{"compound": "CuAgBr₄", "space_group": "C2/c, No. 15", "method": "r²SCAN+rVV10", "electron effective mass m_e* along the a direction [m0]": 0.43, "m_e* along b [m0]": 2.1}
{"compound": "Re4Xe3O10F14", "space_group": "P-1", "method": "r²SCAN+rVV10", "electron effective mass along a direction 20° from the reciprocal axis c* [m0]": 5.8, "effective mass of electrons at an angle of 14° to the crystallographic b axis [m0]": 14}
{"compound": "C10H6O6", "space_group": "C2/c", "method": "r²SCAN+rVV10", "electron effective mass along a direction 13° from [101̄] [m0]": 3.5, "electron effective mass along a direction 22° from the reciprocal axis c* [m0]": 7.4, "m_e* along b [m0]": 8.1}
{"compound": "CHAgO₂", "space_group": "Pccn, No. 56", "method": "r²SCAN+rVV10", "m_e* along b [m0]": 1.3, "electron effective mass m_e* along the a direction [m0]": 2.1, "effective electron mass in the c direction [m0]": 3.3}
{"compound": "W₂MnYO₈", "space_group": "P1̄, No. 2", "method": "r²SCAN+U", "effective mass of electrons at an angle of 18° to the crystallographic b axis [m0]": 3.6, "conduction-band effective mass 18° off the bc-plane normal [m0]": 4.2}
{"compound": "Pu₂CeK₃S₆", "space_group": "C2/m, No. 12", "method": "r²SCAN+rVV10", "m_e* along b [m0]": 8.2, "electron effective mass m_e* along the a direction [m0]": 13}
{"compound": "TcPbCl₆", "space_group": "C2/m, No. 12", "method": "r²SCAN+rVV10", "electron effective mass along a direction 4° from the reciprocal axis c* [m0]": 3.9, "m_e* along b [m0]": 6.1, "effective mass m_n* for electrons 4° away from the a axis [m0]": 15}
{"compound": "Sr₃Se₂O₆Cl₂", "space_group": "C2, No. 5", "method": "DFT-r2SCAN", "electron effective mass m_e* along the a direction [m0]": 1.5, "m_e* (⊥ ab) [m0]": 1.8, "m_e* along b [m0]": 1.9}
{"compound": "Li2PbPuS4", "space_group": "P2/m", "method": "DFT-r2SCAN", "electron effective mass m_e* along the a direction [m0]": 4.1, "m_e* along b [m0]": 9.3, "m_e* (⊥ ab) [m0]": 15}
{"compound": "MgMnVP₂O₈F₂", "space_group": "P1, No. 1", "method": "r²SCAN+U", "effective mass of electrons at an angle of 2° to the crystallographic b axis [m0]": 1.9, "electron effective mass along a direction 9° from [101̄] [m0]": 20}
{"compound": "NpNa₂KO₄", "space_group": "Fmmm, No. 69", "method": "DFT-r2SCAN", "effective electron mass in the c direction [m0]": 12, "electron effective mass m_e* along the a direction [m0]": 43}
{"compound": "Pu₂TlCsCl₈", "space_group": "P2/m, No. 10", "method": "r²SCAN+rVV10", "m_e* along b [m0]": 31}
{"compound": "Na2MgGeBr6", "space_group": "R3", "method": "r²SCAN+rVV10", "effective mass of electrons in the (001) plane [m0]": 1.2, "effective electron mass in the c direction [m0]": 0.56}
{"compound": "Eu₄OBr₆", "space_group": "P6₃mc, No. 186", "method": "r²SCAN+rVV10", "effective mass of electrons in the (001) plane [m0]": 0.33, "effective electron mass in the c direction [m0]": 0.32}
{"compound": "Ca₂NaAtO₆", "space_group": "P2₁/c, No. 14", "method": "DFT-r2SCAN", "m_e* along b [m0]": 0.85, "conduction-band effective mass 10° off the bc-plane normal [m0]": 1.0, "electron effective mass in a direction tilted 10 degrees from the c axis [m0]": 1.1}
{"compound": "KSO₂Cl", "space_group": "P2₁, No. 4", "method": "DFT-r2SCAN", "electron effective mass in a direction tilted 4 degrees from the c axis [m0]": 4.6, "m_e* along b [m0]": 5.8, "conduction-band effective mass 4° off the bc-plane normal [m0]": 24}
{"compound": "NbLiK₂O₄", "space_group": "C2/m, No. 12", "method": "DFT-r2SCAN", "m_e* along b [m0]": 0.57, "electron mass transverse to that direction [m0]": 0.60}
{"compound": "TlNa₂RbI₄", "space_group": "P2/m, No. 10", "method": "r²SCAN+rVV10", "electron effective mass along a direction 11° from the reciprocal axis c* [m0]": 0.39, "m_e* along b [m0]": 0.72, "effective mass m_n* for electrons 11° away from the a axis [m0]": 1.0}
{"compound": "Rb2SrCd2Te4", "space_group": "C2/m", "method": "r²SCAN+rVV10", "m_e* along b [m0]": 0.19, "electron effective mass along a direction 27° from [101] [m0]": 0.36, "electron effective mass along a direction 12° from [101̄] [m0]": 0.69}
{"compound": "LaRhO3", "space_group": "Cmcm", "method": "DFT-r2SCAN", "electron effective mass m_e* along the a direction [m0]": 0.89, "m_e* along b [m0]": 2.4, "effective electron mass in the c direction [m0]": 6.4}
{"compound": "WLiNaF₆", "space_group": "C2/c, No. 15", "method": "r²SCAN+U", "m_e* along b [m0]": 20}
{"compound": "LiK₂PS₄", "space_group": "Fddd, No. 70", "method": "r²SCAN+rVV10", "electron effective mass m_e* along the a direction [m0]": 1.1, "effective electron mass in the c direction [m0]": 1.6, "m_e* along b [m0]": 2.7}
{"compound": "CuMnSe₂O₈", "space_group": "C2/m, No. 12", "method": "r²SCAN+U", "m_e* along b [m0]": 2.3, "effective mass m_n* for electrons 13° away from the a axis [m0]": 3.5, "electron effective mass along a direction 13° from the reciprocal axis c* [m0]": 5.7}
{"compound": "LiIn3As2Se2", "space_group": "P-4m2", "method": "r²SCAN+rVV10", "effective mass of electrons in the (001) plane [m0]": 0.088, "effective electron mass in the c direction [m0]": 0.11}